| Compound | Space group | System | Theory | Result |
|---|---|---|---|---|
| Ba5Se4S | Immm | interstitial H | DD-RSH-CAM | charge-state transition level (1+/1-) referenced to the VBM 2.37 eV; charge-state transition level (1+/1-) under the CBM 1.12 eV |
| MgRu₂O₆ | P-31m | - | DFT-r2SCAN | highest spin moment in any atom-centred sphere 1.46 μ_B |